Simulation summary

PBEsol gives UPdGe (P-62m, hexagonal) a cell volume V (Z = 3) of 169.1 Å³.

AM05 predicts that Fe6AlInC2 (Fm-3m) has a unit cell volume of 425.3 Å³ and a number of atoms in the cell of 40.

HSE06 gives rock-salt CoO (Fm-3m, cubic) a volume of the conventional unit cell of 76.80 Å³ and a number of formula units Z of 4.

r²SCAN gives KAg3S2 (P-3m1, trigonal) a unit cell volume of 164.6 Å³, a number of atoms in the cell of 6 and a volume per atom of 27.44 Å³.

r²SCAN+U gives FrMnFeF6 (Imma, orthorhombic) a cell volume V (36 atoms) of 603.0 Å³.

r²SCAN+SOC gives Ca5In (C2/m, monoclinic) a unit cell volume of 449.7 Å³, a number of atoms in the cell of 12 and a volume per atom of 37.48 Å³.

PET-MAD-S 1.6 (machine-learned potential) predicts that B20 NiSi (P213, cubic) has a unit cell volume (8 atoms) of 89.34 Å³.

BEEF-vdW gives Sc2PdCu2 (I4/mmm, tetragonal) a conventional cell volume of 167.3 Å³, a number of atoms in the cell of 10 and a volume per atom of 16.73 Å³.

PBEsol predicts that Mg2CdZnO4 (Pm) has a unit cell volume of 103.0 Å³ and a number of formula units Z of 1.

PBEsol gives Hf3PbC2 (P63/mmc) a conventional cell volume of 188.7 Å³ and a number of formula units Z of 2.

HSE06 predicts that Cr2N (P63/mmc, hexagonal) has a unit cell volume of 53.64 Å³ and a number of formula units Z of 2.

PET-MAD-S 1.6 (machine-learned potential) predicts that CuGeAsTe (R3m, rhombohedral) has a conventional cell volume (hexagonal axes, 12 atoms) of 296.5 Å³.

PET-OMat-S+D3(BJ) (machine-learned potential) gives ScAuGe (F-43m, cubic) a unit cell volume of 239.4 Å³, a number of formula units Z of 4 and a volume per atom of 19.95 Å³.

PET-OMat-S (machine-learned potential) gives TaPt (P4/nmm, tetragonal) a unit cell volume (4 atoms) of 67.84 Å³.

r²SCAN+rVV10 predicts that Nb2CO2 (P-3m1) has a unit cell volume (Z = 1) of 58.40 Å³.

r²SCAN+U gives FeAuO2 (P42/mcm, tetragonal) a cell volume V of 122.2 Å³ and a number of atoms in the cell of 8.

LAK predicts that ScAuPtZn (F-43m, cubic) has a volume of the conventional unit cell (16 atoms) of 280.7 Å³ and a volume per atom of 17.54 Å³.

PBEsol gives Cu2SiSe3 (Cc, monoclinic) a volume of the unit cell of 489.9 Å³ and a number of atoms in the cell of 24.

r²SCAN+D3(BJ) predicts that HgZnSe2 (P-4m2, tetragonal) has a unit cell volume of 102.2 Å³ and a number of formula units Z of 1.

HSE06 gives Rb3SiS3 (C2/m, monoclinic) a cell volume V of 868.0 Å³ and a number of formula units Z of 4.

r²SCAN predicts that Ti2AlN (P63/mmc) has a volume of the conventional unit cell (Z = 2) of 104.5 Å³.

r²SCAN gives HfZrN2 (P63/mmc) a conventional cell volume of 95.04 Å³, a number of atoms in the cell of 8 and a volume per atom of 11.88 Å³.

r²SCAN gives Ti3Ta2Sb (P4/mmm) a unit cell volume (Z = 1) of 107.5 Å³.

PBEsol predicts that Mg2Al2O5 (P63/mmc, hexagonal) has a unit-cell volume (Z = 2) of 184.1 Å³.

HSEsol gives 3C-SiC a cell volume V of 81.44 Å³ and a number of atoms in the cell of 8.

HSE06 predicts that CdAu2SiO4 (I-4) has a conventional cell volume (16 atoms) of 218.4 Å³ and a volume per atom of 13.65 Å³.

PBEsol gives Y2HfP3 (C2/m, monoclinic) a unit cell volume of 242.2 Å³ and a number of formula units Z of 2.

GFN1-xTB (tight binding) predicts that W2SSe3 (P3m1, trigonal) has a volume of the unit cell of 109.9 Å³ and a number of formula units Z of 1.

PET-MAD-S 1.6 (machine-learned potential) gives ZrSi2-type HfGe2 a unit cell volume of 213.0 Å³ and a number of atoms in the cell of 12.

SevenNet-0+D3(BJ) (machine-learned potential) predicts that MgSc2ZrO6 (P4/mmm) has a cell volume V of 124.3 Å³ and a number of formula units Z of 1.

MACE-MPA-0 (machine-learned potential) gives NiAlPb (F-43m, cubic) a unit cell volume (12 atoms) of 230.4 Å³ and a volume per atom of 19.20 Å³.

r²SCAN gives Mg3Sn4 (R-3m, rhombohedral) a unit cell volume (hexagonal axes) of 531.3 Å³, a number of formula units Z of 3 and a volume per atom of 25.30 Å³.